First-principles data

HSE gives the LaSeO₃F (0 1 0) surface (P2₁/m) (7.4 Å film) a ⟨dNN⟩ of 1.908 Å, a slab thickness d between the centres of the outermost atoms of 6.010 Å and a shortest interatomic distance d_min of 1.680 Å.
r²SCAN gives ilmenite-type magnesium metagermanate (R3̄) (-3% uniaxial strain along [0001], other dimensions held) a ⟨dNN⟩ of 1.881 Å, a d_min(O–first shell) of 1.852 Å and a first-shell O bond distance (max.) of 2.137 Å.
r²SCAN gives Tl₂RbKO₂ (Cm) (-2.4% biaxial strain in the (010) plane, other dimensions held) a ⟨dNN⟩ of 2.454 Å, a d_min(Rb–first shell) of 2.772 Å and a first-shell Rb bond distance (max.) of 2.779 Å.
r²SCAN predicts that GaZn₂Lu₃ (P4/mmm) (on the lattice of Y3Zn2Ga) has a ⟨dNN⟩ of 3.082 Å and an average of the 8 shortest interatomic distances from the Lu site of 3.088 Å.
r²SCAN gives the InTi₃S₆ (112̄0) surface (R3̄) (11.6 Å film) a ⟨dNN⟩ of 2.405 Å, a slab thickness d between the centres of the outermost atoms of 11.32 Å and a shortest interatomic distance d_min of 2.279 Å.
r²SCAN predicts that Fe2NiGa (F-43m) (on the lattice of Fe2NiSi) has a ⟨dNN⟩ of 2.435 Å and an average of the 8 shortest interatomic distances from the Ga site of 2.435 Å.
GGA-PBEsol gives the Ga₂ZnV (1 0 0) surface (I4̄m2) (5.4 Å film) a ⟨dNN⟩ of 2.590 Å, a slab thickness d between the centres of the outermost atoms of 3.941 Å and a shortest interatomic distance d_min of 2.530 Å.
r²SCAN+D3(BJ) gives OsKOCl₄ (C2/m) (+1.6% uniaxial strain along [010], other dimensions held) a ⟨dNN⟩ of 2.326 Å, a d_min(O–first shell) of 1.883 Å and a first-shell O bond distance (max.) of 1.883 Å.
r²SCAN gives zinc-blende CdTe (F-43m) (+2% biaxial strain in the (110) plane, other dimensions held) a ⟨dNN⟩ of 2.872 Å, a d_min(Te–first shell) of 2.872 Å and a first-shell Te bond distance (max.) of 2.883 Å.
r²SCAN predicts that W4C3 (R-3m) (on the lattice of V4C3) has a ⟨dNN⟩ of 2.044 Å and a W-site bond distance averaged over the first neighbor shell of 2.060 Å.
r²SCAN predicts that the (010) surface of HfGe (Cmcm) (10.0 Å film) has a ⟨dNN⟩ of 2.711 Å, a slab thickness d between the centres of the outermost atoms of 7.944 Å and a shortest interatomic distance d_min of 2.700 Å.